We ran r²SCAN on amorphous Ni68Ti12Ta11N9 (remark: a learned potential made the glass) and found that its mass density is 9.52 g/cm^3.
When hexagonal PtMgH (P-6m2) is calculated with r²SCAN+rVV10, the ρ is 9.89 g/cm^3, the energy above the lowest-energy combination of other phases is 297 meV atom⁻¹, the cohesive energy is 3.73 eV per atom and the DOS at the Fermi level is 0.26 per eV per atom.
When Re3Pt4 (P63/m) is calculated with r²SCAN, the ρ is 21.34 g/cm^3, the energy above the lowest-energy combination of other phases is 64 meV atom⁻¹, the cohesive energy is 6.60 eV per atom and the DOS at the Fermi level is 0.72 per eV per atom.
We ran r²SCAN on tetragonal GaO (P4_2/m) and found that its ρ is 4.29 g/cm^3, its energy above the lowest-energy combination of other phases is 39 meV atom⁻¹ and its cohesive energy is 4.57 eV per atom.
When a-Si0.86Al0.14O1.93 is calculated with a learned potential, the mass density is 2.229 g/cm^3, the number density is 66.889 atoms/nm³ and the average cation coordination number is 4.002.
When monoclinic ReCrO4 (P2/c) is calculated with r²SCAN+U, the ρ is 8.33 g/cm^3.
We ran r²SCAN+rVV10 on a-Si0.45Li0.29La0.17B0.09O1.435 (remark: a learned potential made the glass) and found that its mass density is 3.291 g/cm^3, its Young's modulus of elasticity is 69.673 GPa, its average cation coordination number is 4.406, its average bond length is 1.941 Å and its ΔEf is -3.007 eV per atom.
When monoclinic Bi3TeS6 (P2_1/m) is calculated with LDA, the ρ is 6.27 g/cm^3, the energy above the lowest-energy combination of other phases is 73 meV atom⁻¹ and the DOS at the Fermi level is 0.06 per eV per atom.